At the r²SCAN level, HfSn3Zr4O2 in Fmmm shows a unit cell volume (Z = 4) of 783.6 Å³. According to r²SCAN, La2CoVO6 in P21/c has a unit cell volume of 240.4 Å³ and a number of atoms in the cell of 20. At the GFN1-xTB (tight binding) level, Ti (titanium) in Im-3m shows a unit cell volume (2 atoms) of 35.47 Å³. According to r²SCAN, IrSiO4 in Pmma has a unit cell volume (Z = 2) of 141.0 Å³. At the MACE-MPA-0 (machine-learned potential) level, La2LuInO6 in R3 shows a unit cell volume (hexagonal axes, 30 atoms) of 466.3 Å³. At the LDA level, elemental bismuth-V shows a unit cell volume (2 atoms) of 58.48 Å³. At the MACE-MPA-0 (machine-learned potential) level, ScLaBiFeO6 in R3 (remark: not the ground state) shows a unit cell volume (hexagonal axes, 30 atoms) of 400.7 Å³. According to r²SCAN, Mg2Pd3Si2 in R3m has a unit cell volume (hexagonal axes) of 328.2 Å³ and a number of formula units Z of 3. According to PBEsol, Ta2Ir5RuSi4 in I4/mmm has a unit cell volume (Z = 2) of 328.1 Å³. According to r2SCAN+rVV10, CuPtS2 in P-4m2 has a unit cell volume (Z = 2) of 142.1 Å³. According to PBEsol, TiPdGe in Pnma has a unit cell volume of 182.1 Å³ and a number of formula units Z of 4. According to PBEsol, DyRhBi in P-62m has a unit cell volume (Z = 3) of 193.7 Å³. According to LDA, YSe (yttrium monoselenide) in F-43m has a unit cell volume (Z = 4) of 246.2 Å³. According to SevenNet-0 (machine-learned potential), Ba2CuS3 in P-6 has a unit cell volume of 213.3 Å³, a number of atoms in the cell of 6 and a volume per atom of 35.56 Å³. At the r²SCAN level, ScRu2P2 in I4/mmm shows a unit cell volume of 146.7 Å³, a number of atoms in the cell of 10 and a volume per atom of 14.67 Å³. At the r2SCAN+U level, Ba16PbCo15O48 in P-1 shows a unit cell volume of 1090 Å³ and a number of atoms in the cell of 80. At the PBEsol level, Pd5GeSi4 in P4/mmm shows a unit cell volume of 142.7 Å³, a number of atoms in the cell of 10 and a volume per atom of 14.27 Å³. According to N12, Na2HgS2 in I4/mmm has a unit cell volume of 256.2 Å³, a number of formula units Z of 2 and a volume per atom of 25.62 Å³. At the Hartree-Fock+SOC level, α-YSF in P4/nmm shows a unit cell volume (Z = 2) of 103.5 Å³ and a volume per atom of 17.25 Å³. According to r²SCAN, Mg8Ga2Si in C2/m has a unit cell volume (Z = 2) of 445.9 Å³. According to LDA, K2Li2TiTe4 in C222 has a unit cell volume (18 atoms) of 531.2 Å³. At the r2SCAN+SOC level, HfNbW2C4 in Pmm2 shows a unit cell volume (Z = 1) of 88.12 Å³. According to r²SCAN, Cs2GeCl6 in Fm-3m has a unit cell volume (Z = 4) of 1100 Å³. According to r2SCAN+rVV10, AgBiP2Se6 in R-3 has a unit cell volume (hexagonal axes) of 1540 Å³ and a number of formula units Z of 6.